Simulation summary

At the r2SCAN+rVV10 level, C$_{14}$H$_{19}$N$_3$O$_3$ (space group P$\bar{1}$) shows a volume of 8.6 Å³/atom.